Crystal & Symmetry & Case & Theory & Remark & Result \\
\hline
Mn$_{2}$SnS$_{6}$ & C2/m & - & HSE06 & - & calculated minimum direct energy gap 1.22 eV; calculated band gap in the presence of spin-orbit coupling 1.00 eV \\
ordered Sn$_{0.5}$Si$_{0.5}$Se$_{2}$ & P$\bar{4}$2c & n-type conduction & HSE06 + spin-orbit coupling & - & peak τ-scaled power factor σS²/τ at room temperature 2.8 ×10¹⁰ W/(m K² s); peak τ-scaled power factor σS²/τ at 600 K 9.0 ×10¹⁰ W/(m K² s); peak τ-scaled power factor σS²/τ at 900 K 17 ×10¹⁰ W/(m K² s) \\
Sc5Ru4Ga & P4/mmm & - & GGA-PBEsol & - & E$_{form}$ -0.6 eV/atom \\
W4Mo4Cr & Fmmm & - & r²SCAN & - & volume-normalised absorption cross-section of a small spherical particle in water over 400–700 nm 9.9 μm²/μm³; volume-normalised absorption cross-section of a small spherical particle in water over 700–1350 nm 4.6 μm²/μm³ \\
InAl2PAs2 & Cm & - & r²SCAN & doubtful & hole eff. mass (directional harmonic avg.) 0.270 m₀ \\
Y$_{2}$SiO$_{4}$S & Pbcm & - & HSE06 & - & calculated minimum direct energy gap 3.73 eV; calculated band gap in the presence of spin-orbit coupling 3.70 eV \\
MgMn2O8 & P-3m1 & - & rVV10 & - & atomic volume 14 Å^3/atom \\
cobalt monoboride (CoB) & Pnma & - & rVV10 & - & E$_{form}$ -0.3 eV/atom \\
anosovite-type tantalum(V) nitride & - & H$_{N}$, on the 8f position with (x, y, z) = (0, 0.05, 0.12) & DD-RSH-CAM & further charges may be stable & (+1/+2) level relative to the valence band maximum 2.34 eV; (+1/+2) level's depth below the conduction band minimum 0.01 eV; (0/+1) level relative to the valence band maximum 2.35 eV; (0/+1) level's depth below the conduction band minimum 0.00 eV \\
Sr$_{2}$YCu$_{4}$O$_{8}$ & Cmmm & - & r²SCAN & - & Sr-4d N(E$_{F}$) per eV per Sr atom 0.011; Y-4d N(E$_{F}$) per eV per Y atom 0.008; Cu-3d N(E$_{F}$) per eV per Cu atom 0.29; O-2p N(E$_{F}$) per eV per O atom 0.14 \\
SrNb2V2O11 & Cm & - & r²SCAN & - & b-axis hole effective mass 1.7 m₀; hole effective mass along a 3.1 m₀; hole effective mass m$_{h}$* normal to the (001) plane 46 m₀ \\
Na$_{6}$PdCl$_{8}$ & Fm$\bar{3}$m & - & r²SCAN & - & largest magnetic moment from the spin density integrated over an atomic sphere 1.26 Bohr magnetons \\
MoSSe (2L) & - & - & r2SCAN+rVV10 & this method failed a lab check: work of separation & work of adhesion 0.355 J/m^2 \\
InAlRuO6 & P-31c & - & r²SCAN & - & modulus of elasticity in shear 84.0 GPa; Young modulus 219 GPa; Poisson's ratio σ 0.30; mass density 5.79 g cm⁻³; B 177 GPa; universal anisotropy index A^U 0.22 \\
VB$_{3}$ & C2/m & - & r²SCAN & - & elastic constant C$_{46}$ -7.1 GPa \\
PdGe$_{2}$O$_{6}$ & Pbcn & - & HSE06 & - & calculated band-gap energy 2.7 eV \\